Computed values

[DFT (r2SCAN)] orthorhombic Ir3ZnB2 (Pmma): electronic density of states N(E_F) with SO coupling = 0.29 per eV per atom, spin-orbit-corrected cohesive energy E_coh = 5.77 eV atom⁻¹
[DFT (r2SCAN)] triclinic RbAg2(CO3)2 (P-1): minimum carbon–oxygen bond distance d_min = 1.27 Å, minimum silver–oxygen bond distance d_min = 2.13 Å, minimum rubidium–oxygen bond distance d_min = 2.81 Å
[r²SCAN+rVV10] Cr (110)/Al-terminated 211 MAX-type Ti2AlN (0001): interfacial work of separation = 3.60 J m-2, adhesion work (no more than twice the surface energy of the metal) = 3.60 J m-2, Young's contact angle = 81 °, separation between the metal and substrate slabs = 2.20 Å
[DFT (r2SCAN)] orthorhombic Pd3Au2Sb (Cmmm): volume per atom = 16.9 A^3/atom